Q: What does DFT (PBE) give for Sr3Co11B4 (P6/mmm)?
A: The conventional cell volume is 227.3 Å³ and the number of atoms in the cell is 18.

Q: What does r2SCAN meta-GGA give for Zr2TiPd3Zn6 (Imm2)?
A: The conventional cell volume is 373.0 Å³ and the number of formula units Z is 2.

Task: estimate the HISS result for FePt2Pd2Ni3 (P2/m).
Answer: volume of the unit cell 110.1 Å³ and number of atoms in the cell 8

Task: estimate the DFT (PBEsol) result for Pb2Cd2S3Se (Pmm2).
Answer: unit cell volume 243.0 Å³ and number of atoms in the cell 8

Q: What does HSE06 hybrid DFT give for HfGe (P2_1/m)?
A: The conventional cell volume is 72.56 Å³ and the number of formula units Z is 2.

Task: estimate the DFT (PBEsol) result for Sr3Ag2Mg2P4 (P-3m1).
Answer: unit cell volume 249.3 Å³ and number of atoms in the cell 11

Task: estimate the DFT (PBEsol) result for Ba2Ag (I4/mmm).
Answer: unit cell volume 241.1 Å³ and number of formula units Z 2

Task: estimate the r2SCAN meta-GGA result for Rh2MnAl (P4/mmm).
Answer: cell volume 54.22 Å³, number of atoms in the cell 4 and volume per atom 13.55 Å³